First-principles data

Formula  Symmetry  Functional  Bulk modulus [GPa]  measured
BaZnV2O7 (barium zinc pyrovanadate)  P21/c, #14  r2SCAN  52  -
MoCoNi2  I-4m2, #119  r2SCAN  235  -
luzonite-type In0.25Ga0.75P  -  r2SCAN  82  -
NbIrAl  P-62m, #189  r2SCAN  221  -
Y4GeTe4  C2/m, #12  r2SCAN+rVV10  45  -
α-titanium(III) oxide  -  BLYP  201  bulk modulus 207.63 GPa (α-Al2O3 type, 296 K, adiabatic, Hill average of single-crystal constants, ultrasonic pulse)
Ti2Fe2Rh2SiAl  P-4m2, #115  PBEsol  224  -
Y2AlTeSeBr3Cl2  Pcc2, #27  r2SCAN  10  -